{"formula": "Cu2LaGe2", "sg": "#129", "xc": "r²SCAN", "ρλ figure of merit along the worst transport axis [×10⁻¹⁶ Ω m²]": 22.6}
{"formula": "Cr2GdK2RbO8", "sg": "#5", "xc": "r²SCAN+U", "electron occupation of the 4f subshell per gadolinium atom": 7.1, "gadolinium 4f band centre (filled states only, valence band top at zero) [eV]": -3.93, "electron occupation of the 3d subshell per chromium atom": 3.9, "chromium 3d band centre (filled states only, valence band top at zero) [eV]": -4.97, "electron occupation of the 2p subshell per oxygen atom": 4.9, "oxygen 2p band centre (filled states only, valence band top at zero) [eV]": -3.92}